First-principles data

With r2SCAN meta-GGA, we obtain for Sc3AlSe3S3 (R3) a unit-cell volume (hexagonal axes) of 653.0 Å³ and a number of atoms in the cell of 30.

Calculations on tetragonal Al₄InN₃As₂ (#119) with DFT-LDA yield a cell volume V (20 atoms) of 295.7 Å³ and a volume per atom of 14.78 Å³.